DFT results

r²SCAN+U+rVV10 run on Rb2CuMnCl6 (Cmcm) finished: cell volume = 949.6 Å³, number of atoms in the cell = 40
MACE-MPA-0 (machine-learned potential) run on wurtzite SiGe (P63mc) finished: unit cell volume = 87.49 Å³, number of atoms in the cell = 4, volume per atom = 21.87 Å³
DFT (PBEsol) run on TaNb3V2C6 (C2/m) finished: cell volume V = 247.3 Å³, number of formula units Z = 2
DFT (r2SCAN) run on KNa4F5 (R-3m) finished: unit cell volume (hexagonal axes, 30 atoms) = 399.0 Å³
hybrid DFT (HSE06) run on ScAl3N4 (I-42m) finished: cell volume = 181.1 Å³, number of formula units Z = 2, volume per atom = 11.32 Å³
DFT (r2SCAN) run on SrNi3 (R-3m) finished: unit cell volume (hexagonal axes) = 216.4 Å³, number of atoms in the cell = 12
PET-OMat-S (machine-learned potential) run on Pb2SeTe (R-3m) finished: volume of the conventional unit cell (hexagonal axes) = 391.5 Å³, number of formula units Z = 3
DFT (r2SCAN) run on CuAu-ordered Ga2PAs (P-4m2) finished: volume of the unit cell = 85.91 Å³, number of atoms in the cell = 4
DFT (r2SCAN) run on inverse perovskite Ca3PbO finished: unit cell volume = 113.1 Å³, number of atoms in the cell = 5
DFT (PBEsol) run on LaPd4Ag2 (I4/mmm) finished: volume of the unit cell (Z = 2) = 247.3 Å³, volume per atom = 17.67 Å³
MACE-MPA-0 (machine-learned potential) run on CsAg2P (I4_1/amd) (remark: doubtful: it relaxed to a cell whose proportions differ from the given one's by over 8%) finished: unit-cell volume (16 atoms) = 615.0 Å³
DFT (PBEsol) run on Co2PCl (P3m1) finished: unit cell volume = 56.15 Å³, number of atoms in the cell = 4
r²SCAN+rVV10 run on Rb4TlI5 (Immm) finished: unit cell volume = 945.4 Å³, number of formula units Z = 2
DFT (PBE) run on VWCN (P3m1) finished: cell volume = 38.81 Å³, number of atoms in the cell = 4
DFT (r2SCAN) run on Ti3AlGe (Pm-3m) finished: unit cell volume (Z = 1) = 100.8 Å³
HSEsol run on CuIn (P6/mmm) finished: volume of the unit cell = 108.3 Å³, number of formula units Z = 3